Computed values

BaRuSbO6 (P312) | DFT-r2SCAN | mean phonon frequency (Ba): 91 cm-1 | mean phonon frequency (Ru): 265 cm-1 | mean phonon frequency (Sb): 225 cm-1 | mean phonon frequency (O): 443 cm-1
CsSc(SeO3)2 (Pnma) | DFT-r2SCAN | mean phonon frequency (Cs): 58 cm-1 | mean phonon frequency (Sc): 272 cm-1 | mean phonon frequency (Se): 255 cm-1 | mean phonon frequency (O): 411 cm-1